First-principles data

[DFT-r2SCAN] MnAu (P4/mmm), (001)-oriented surface, top layer half a layer of Au, then Mn: work function Φ = 4.4 eV
[r²SCAN+rVV10] Ba5As2O2 (Ima2): B/G = 2.50, longitudinal sound velocity = 3.61 km s⁻¹, sound velocity v_T (shear mode) = 1.85 km s⁻¹, average sound velocity = 2.07 km s⁻¹, characteristic Debye temperature Θ = 194 K, glass limit of κ_lat = 0.41 W/mK
[DFT-r2SCAN] NbPd2Ag (P4/mmm): EFG V_zz (Nb) = 0.19 ×10²¹ V/m², asymmetry parameter of the electric field gradient at Nb = 0.00, absolute value of the nuclear quadrupole coupling constant of niobium = 1.45 MHz, highest nuclear quadrupole resonance frequency of niobium = 0.242 MHz, EFG V_zz (Pd) = 0.96 ×10²¹ V/m², asymmetry parameter of the electric field gradient at Pd = 0.00
[DFT-r2SCAN] Co13Ni2 (P-1): DOS at the Fermi level = 0.89 per eV per atom
[LAK] ordered SrMg1.5Zn0.5P2 (C2/m): mass per unit volume = 3.19 g/cm3, formation energy with respect to competing phases = 5 meV per atom
[DFT-HSE06] Eu2BiFeO7 (Imma): calculated energy gap = 1.0 eV
[DFT-r2SCAN] ScRh4Si2 (Pnma) (remark: metallic, and in good metals electrons carry most of the heat): B/G = 2.73, longitudinal sound velocity = 6.11 km s⁻¹, sound velocity v_T (shear mode) = 3.03 km s⁻¹, average sound velocity = 3.40 km s⁻¹, characteristic Debye temperature Θ = 419 K, glass limit of κ_lat = 1.2 W/mK
[r²SCAN + spin-orbit coupling] K2NiAs2 (Cmcm), holes (remark: The undoped crystal's own electrons and holes change the coefficient by 10 μV/K or more up to 10¹⁸ per cm³ at 300 K, up to 10²⁰ at 600 K and up to 10²⁰ at 900 K, and the second set's often at heavier doping and lower temperature too. Those values, of which some even have their sign reversed, hang on the gap, and on giving electrons and holes the same relaxation time. r2SCAN usually makes a gap too narrow. HSE06 gives these bands a gap of 1.41 eV): peak τ-scaled power factor σS²/τ at room temperature = 21 ×10¹⁰ W/(m K² s), peak τ-scaled power factor σS²/τ at 600 K = 26 ×10¹⁰ W/(m K² s), peak τ-scaled power factor σS²/τ at 900 K = 24 ×10¹⁰ W/(m K² s)
[DFT-r2SCAN] NiZn4 (I4/m): modulus of rigidity (G) = 50 GPa, Young's modulus E = 132 GPa
[DFT-r2SCAN] Co5Cu2Ti7 (P4/mmm) (remark: doubtful: it includes the strain energy of another functional's geometry): ΔH_f = -0.2 eV atom⁻¹
[DFT (LDA)] K2HgSnSSe3 (Cm): calculated energy gap = 0.3 eV
[DFT-r2SCAN] V2Ni13 (P-1): worst-axis ρ_0λ = 15.2 ×10⁻¹⁶ Ω m², spin polarization of the current = 10 %